Simulation summary

| formula | symmetry | theory | remark | result |
|---|---|---|---|---|
| monoclinic copper sulphate (CuSO₄) | C2/c | r2SCAN+U | not an altermagnet | spin polarisation of a current along its best direction 0.00 %; largest altermagnetic splitting 0.00 eV; mean altermagnetic splitting 0.000 eV |
| tetragonal Mn₄Ni₃PdCu₈ | P4/mmm | r2SCAN meta-GGA | - | spin polarisation of a current along its best direction 37 %; largest altermagnetic splitting 0.68 eV; mean altermagnetic splitting 0.104 eV; lead of the best altermagnetic order over the best other 52.2 meV per magnetic atom |
| spinel nickel orthogermanate | - | r2SCAN+U | not an altermagnet | spin polarisation of a current along its best direction 0.00 %; largest altermagnetic splitting 0.00 eV; mean altermagnetic splitting 0.000 eV |